{"formula": "CuZn2GaS4", "sg": "I-42m", "xc": "r2SCAN with the gap of HSE06, with independent particles", "highest principal refractive index at 1310 nm": 2.42}